Calculated properties

GGA-PBEsol gives BrCl₂I₃In₂Mg₂ in Fmmm, #69 a mean electronic relative permittivity of 5.380 and a long-wavelength refractive index (mean over directions) of 2.320. GGA-PBEsol gives BiClI₂Mg₃ in Pm, #6 (remark: doubtful) a mean electronic relative permittivity of 5.492 and a long-wavelength refractive index (mean over directions) of 2.344. GGA-PBEsol gives Al₂As₃Ga in P3m1, #156 (remark: doubtful) a mean electronic relative permittivity of 10.99 and a long-wavelength refractive index (mean over directions) of 3.315. GGA-PBEsol gives tetragonal O₃SrZr a mean electronic relative permittivity of 4.674, a long-wavelength refractive index (mean over directions) of 2.162 and a birefringence (extraordinary less ordinary index) of 0.034. GGA-PBEsol gives Ge₃Hf₃N₈ in R3̄m, #166 a mean electronic relative permittivity of 8.713 and a long-wavelength refractive index (mean over directions) of 2.952. r²SCAN+D3(BJ)-ATM predicts that Ac₂AsBrH₂ in P3̄m1, #164 has a mean electronic relative permittivity of 6.763 and a long-wavelength refractive index (mean over directions) of 2.601. GGA-PBEsol predicts that orthorhombic BaSi₂ (uniaxially strained by +1.5% along [001], zero transverse strain) (remark: doubtful) has a mean electronic relative permittivity of 13.63 and a long-wavelength refractive index (mean over directions) of 3.692. GGA-PBEsol predicts that Au₄K₄SSe₂Te in Imm2, #44 has a mean electronic relative permittivity of 5.281 and a long-wavelength refractive index (mean over directions) of 2.298.